Ag3 Mg2 Sc2 Zn1 (P-4m2)
functional: r2SCAN
elastic stiffness C11: 136 GPa
elastic stiffness C12: 33.7 GPa
elastic stiffness C13: 67.2 GPa
elastic stiffness C33: 102 GPa
elastic stiffness C44: 53.1 GPa
elastic stiffness C66: 18.0 GPa

ordered ZnSiAs1.5P0.5 (C2)
functional: r2SCAN
elastic stiffness C44: 64.2 GPa
elastic stiffness C55: 45.4 GPa
elastic stiffness C66: 67.0 GPa
elastic stiffness C15: -16.2 GPa
elastic stiffness C25: 2.1 GPa
elastic stiffness C35: 14.5 GPa

Au1 Cu1 Sr2 (P21/m)
functional: r2SCAN
Sr 4d projected DOS at the Fermi level (states/eV per Sr atom): 0.67
Cu 3d projected DOS at the Fermi level (states/eV per Cu atom): 0.057
Au 5d projected DOS at the Fermi level (states/eV per Au atom): 0.050

Bi3 Pt1 Te1 (P21/m)
functional: r²SCAN+rVV10
interband ε2 at 0.5 eV: 56
interband ε2 at 0.75 eV: 53
interband ε2 at 1 eV: 46
interband ε2 at 1.25 eV: 40
interband ε2 at 1.5 eV: 37
interband ε2 at 2 eV: 29

AgC3O4N (Pbca)
functional: r2SCAN
electron effective mass mn* (density of states): 9.7 m_e
effective DOS Nc (T = 300 K): 7.5e+20 cm⁻³
energy difference between the first and second conduction bands: 0.00 eV
hole effective mass mp*: 2.0 m_e
hole density-of-states effective mass: 2.2 m_e
effective density of states for holes at T = 300 K: 7.9e+19 cm⁻³

ordered GeTe0.875Se0.125 (R3m), holes
functional: r²SCAN with spin–orbit coupling
remark: The undoped crystal's own electrons and holes change the coefficient by 10 μV/K or more up to 10¹⁸ per cm³ at 600 K and up to 10¹⁹ at 900 K, and the second set's often at heavier doping and lower temperature too. Those values hang on the gap, and on giving electrons and holes the same relaxation time. r2SCAN usually makes a gap too narrow. HSE06 gives these bands a gap of 0.52 eV
maximum S²σ/τ at 300 K: 20 ×10¹⁰ W/(m K² s)
maximum S²σ/τ at 600 K: 53 ×10¹⁰ W/(m K² s)
maximum S²σ/τ at 900 K: 81 ×10¹⁰ W/(m K² s)

Cs4 La3 S8 Y1 (R-3m)
functional: HSE06
calculated band gap: 3.22 eV

antifluorite sodium selenide (Fm-3m)
functional: r²SCAN+D3(BJ)
remark: doubtful: it includes the strain energy of another functional's geometry
formation enthalpy: -1.28 eV/atom
measured: formation enthalpy -341.4 kJ/mol (298 K)